| compound | symmetry | method | cell volume V [Å³] | number of formula units Z |
|---|---|---|---|---|
| Mg2Y3Sn | P-3m1 | PBEsol | 154.5 | 1 |